Computed values

PBEsol, with HSE06's band energies run on HfSnS₃ [Pnma] finished: acoustic phonons' share of the holes' resistance, to the nearest 5% = 0.00 %, momentum relaxation time of holes = 17 fs, hole mobility from full matrix elements, along the best axis = 52 cm²/(V s), size of the Seebeck coefficient with 10¹⁸ holes per cm³, by that model = 450 μV/K, holes' density-of-states mass on HSE06's bands = 0.98 mₑ, weighted hole mobility, the mobility times the density-of-states mass to the power 3/2 = 42 cm²/(V s)
r²SCAN run on Sc₅PdIn₄ [P4/mmm] finished: magnetisation = 0.017 T, spin polarisation at Fermi level = 3 %
HSE06 run on ZnSiAsP(2 0 1̄) slab [Cc], ZnP termination above SiAs, from the bulk band edges finished: surface ionization energy = 5.55 eV
r²SCAN run on ScNiPdZn [F4̄3m] finished: interband ε2 (3 eV) = 8.9, interband ε2 (5 eV) = 7.8
r²SCAN run on bromoform (CHBr₃) [P6₃] (remark: doubtful) finished: hole mass (harmonic mean over directions) = 6.068 m_e
r2SCAN+rVV10 run on non-crystalline Ti₀.₅₁Nb₀.₃₅Ta₀.₁₄O₂.₂₄₅ (remark: a learned potential made the glass) finished: density = 4.76 g/cm³
r2SCAN+rVV10 run on Na₂ScNpTe₄ [P2/m] finished: energy above hull = 17 meV/atom, cohesive energy = 4.03 eV/atom, density = 5.68 g/cm³, formation energy with spin-orbit coupling = -1.304 eV/atom
r²SCAN run on YAl₃C₃ [P3̄1m] finished: density = 3.68 g/cm³, energy above competing phases = 151 meV/atom, cohesive energy = 5.68 eV/atom
GGA-PBEsol run on PdNiSn4 [R-3m], on the lattice of CoNiSn4 (remark: without LO-TO splitting) finished: highest zone-center phonon = 207 cm-1
dielectric-dependent PBE0 run on a-Ti₀.₉Zn₀.₁O₁.₉ deposited on GaN (remark: a learned potential made the glass) finished: calculated insulator gap = 4.614 eV
r²SCAN run on CaZrCo4P4 [P4/mmm] finished: reflectance (450 nm) = 45 %, reflectance (550 nm) = 44 %, reflectance (633 nm) = 48 %, reflectance (650 nm) = 49 %
r2SCAN with HSE06 band edges run on film of ScNiGa₂ on GaAs(110) (remark: this method failed its lab check) finished: electron barrier = 0.43 eV, hole barrier = 0.80 eV
r²SCAN run on Ga₃Pu(BO₃)₄ [C2] finished: magnetisation = 0.30 T
r²SCAN run on Li₄CaBi₂ [R3̄m] (remark: doubtful: it includes the strain energy of another functional's geometry) finished: formation energy = -0.76 eV/atom
r2SCAN+rVV10 run on CsInSb [C2/m] finished: gap slope with pressure = 37.3 meV/GPa, calculated gap slope with log volume = -0.82 eV, calculated least direct gap slope with log volume = -0.87 eV, hydrostatic bulk modulus = 22.0 GPa
r2SCAN+rVV10 run on RuNiCu [I4mm] finished: calculated band gap = 0.00 eV